## B6CaCr2 (space group Immm)
PBEsol results
volume of the conventional unit cell (Z = 2): 162.1 Å³
volume per atom: 9.007 Å³

## BCl4Na (space group Cmcm)
PBEsol results
volume of the conventional unit cell: 576.8 Å³
number of formula units Z: 4

## NaLi3Pt2 (space group P-6m2)
r2SCAN+rVV10 results
cell volume V: 87.84 Å³
number of formula units Z: 1

## BrLaSe (space group Pbca)
r2SCAN+rVV10 results
unit cell volume (Z = 8): 754.1 Å³

## BeCdHg2Te4 (space group I-42m)
vdW-DF2 results
cell volume V (16 atoms): 569.5 Å³

## CdSe4Zn3 (space group Pm)
PBEsol results
unit cell volume: 189.5 Å³
number of formula units Z: 1
volume per atom: 23.69 Å³

## cubic CsF3V
r2SCAN results
cell volume V: 77.66 Å³
number of formula units Z: 1

## Sr3Y(BO3)3 (space group R-3)
HSE06 results
unit-cell volume (hexagonal axes, 96 atoms): 1265 Å³
volume per atom: 13.18 Å³